According to self-consistent phonons (a learned potential corrected by r2SCAN+U, on DFT's structure as the potential relaxed it when warm), manganese iron oxide (Mn3FeO4) (#12) (temperature: 300) has a phonon free energy at 300 K by SCPH using a machine-learned potential corrected to r2SCAN+U of 18.5 meV atom⁻¹, a S_vib at 300 K (SCPH, r2SCAN+U-corrected MLIP) of 182.4 J/(mol K), a lowest T at which the phase is dynamically stable (SCPH, MLFF corrected to r2SCAN+U) of 0.0 K and an anharmonicity metric σ calculated by SCPH at 300 K with a potential corrected against r2SCAN+U (zero-point motion omitted) of 0.29.